| formula | space group | functional | result |
|---|---|---|---|
| cubic CuBC₄N₄ | P-43m | MACE-MPA-0 (machine-learned potential) | cell volume V (10 atoms) 154.5 Å³; volume per atom 15.45 Å³ |
| trigonal ordered CdS₀.₅Se₀.₅ | P3m1 | MACE-MPA-0 (machine-learned potential) | cell volume V (4 atoms) 113.0 Å³; volume per atom 28.24 Å³ |